Calculated properties

Q: What does r²SCAN give for La$_{2}$GaSi$_{3}$ [Imm2]?
A: The conventional cell volume (Z = 2) is 266.0 Å³ and the volume per atom is 22.17 Å³.